Calculated properties

Rh4IrAl5 in P4/mmm
functional: DFT-r2SCAN
energy above hull: 1 meV/atom
cohesive energy: 5.83 eV/atom
states at Fermi level: 0.22 per eV per atom
unenhanced Sommerfeld coefficient: 5.2 mJ/(mol K²)
density: 9.26 g/cm³
formation energy with spin-orbit coupling: -1.133 eV/atom

BaSr3Ag in P21/m
functional: DFT-r2SCAN
energy above hull: 48 meV/atom
cohesive energy: 2.13 eV/atom
states at Fermi level: 0.99 per eV per atom
unenhanced Sommerfeld coefficient: 11.65 mJ/(mol K²)
density: 3.42 g/cm³

Zr6CuBi2 in P-62m
functional: DFT-r2SCAN
vibrational entropy (50 K): 35.1 J/(mol K)
vibrational entropy (100 K): 118.8 J/(mol K)
vibrational entropy (200 K): 247.5 J/(mol K)
vibrational entropy (298 K): 331.2 J/(mol K)
vibrational entropy (600 K): 485.1 J/(mol K)
vibrational entropy (1000 K): 598.5 J/(mol K)

amorphous Si0.54Mg0.29La0.11K0.06O1.56
functional: r2SCAN+rVV10
remark: a learned potential made the glass
vibrational entropy at 300 K: 2.01 k_B per atom
zero-point energy: 88.7 meV/atom

Ti2Mn5AlB2 in P4/mbm
functional: DFT-r2SCAN
energy above hull: 74 meV/atom
cohesive energy: 4.53 eV/atom
states at Fermi level: 0.52 per eV per atom
unenhanced Sommerfeld coefficient: 12.3 mJ/(mol K²)
density: 5.99 g/cm³

Pt5Zn2Ge in Pbam
functional: DFT-r2SCAN
energy above hull: 0.0 meV/atom
cohesive energy: 4.91 eV/atom
states at Fermi level: 0.16 per eV per atom
unenhanced Sommerfeld coefficient: 3.04 mJ/(mol K²)
density: 16.68 g/cm³
formation energy with spin-orbit coupling: -0.466 eV/atom

NiGaAl4 in I4_1/amd
functional: DFT-r2SCAN
energy above hull: 0.0 meV/atom
cohesive energy: 3.93 eV/atom
states at Fermi level: 0.23 per eV per atom
unenhanced Sommerfeld coefficient: 3.24 mJ/(mol K²)
density: 4.00 g/cm³

Y6CuSe5 in C2/m
functional: DFT-r2SCAN
energy above hull: 0.0 meV/atom
cohesive energy: 5.20 eV/atom
states at Fermi level: 0.31 per eV per atom
unenhanced Sommerfeld coefficient: 8.6 mJ/(mol K²)
density: 5.70 g/cm³

Ir3Ni3Cu in Cm
functional: PBEsol+DMFT
electronic heat capacity coefficient γ: 31.129 mJ/(mol K²)

ordered Ga0.25Al0.75Sb in P-4m2
functional: PET-OMAD-S (machine-learned potential)
lowest optical phonon at the zone centre (negative if imaginary): 53.56 cm⁻¹
mean linear thermal expansion coefficient at 300 K: 3.517 10⁻⁶/K
mean Grüneisen parameter at 300 K: 0.383
heat capacity at constant pressure at 300 K: 46.10 J/(mol K)
entropy at 298.15 K: 68.80 J/(mol K)

Ba2Pt4AuGe3 in P-4m2
functional: DFT-r2SCAN
energy above hull: 77 meV/atom
cohesive energy: 4.91 eV/atom
states at Fermi level: 0.48 per eV per atom
unenhanced Sommerfeld coefficient: 11.4 mJ/(mol K²)
density: 11.44 g/cm³
formation energy with spin-orbit coupling: -0.693 eV/atom

YPt9Sn2 in P4/mmm
functional: DFT-r2SCAN
energy above hull: 2 meV/atom
cohesive energy: 5.76 eV/atom
states at Fermi level: 0.47 per eV per atom
unenhanced Sommerfeld coefficient: 13.3 mJ/(mol K²)
density: 17.36 g/cm³
formation energy with spin-orbit coupling: -0.570 eV/atom

TaTiCo4Al4 in Cmmm
functional: PBEsol+DMFT
electronic heat capacity coefficient γ: 90.69 mJ/(mol K²)

ordered Hg0.5Cd0.5S0.5Se0.5 in Pmm2
functional: DFT-r2SCAN
lowest optical phonon at the zone centre (negative if imaginary): 25.49 cm⁻¹
mean linear thermal expansion coefficient at 300 K: 2.820 10⁻⁶/K
mean Grüneisen parameter at 300 K: 0.325
heat capacity at constant pressure at 300 K: 47.62 J/(mol K)
entropy at 298.15 K: 87.86 J/(mol K)

CaBiO3 in R3
functional: DFT-r2SCAN
vibrational entropy (50 K): 10.0 J/(mol K)
vibrational entropy (100 K): 32.5 J/(mol K)
vibrational entropy (200 K): 79.0 J/(mol K)
vibrational entropy (298 K): 117.0 J/(mol K)
vibrational entropy (600 K): 195.5 J/(mol K)
vibrational entropy (1000 K): 257.5 J/(mol K)

amorphous Zr0.51Ta0.34Al0.15O2.1
functional: r2SCAN+rVV10
remark: a learned potential made the glass
vibrational entropy at 300 K: 2.24 k_B per atom
zero-point energy: 72.6 meV/atom